First-principles data

Formula; Symmetry; Functional; Plasmonic quality factor −ε_1/ε_2 at 250 nm
BiSbTe; P3m1; r2SCAN+rVV10; 1.03